First-principles data

We ran SevenNet-0 (machine-learned potential) on the Zr-Ni-Pd-Bi compound Zr4NiPd3Bi4 [Fmm2, orthorhombic] (remark: doubtful: it includes the strain energy of another functional's geometry) and found that its energy of mixing from ZrNiBi and ZrPdBi in the Pmma structure is 8.614 meV/atom.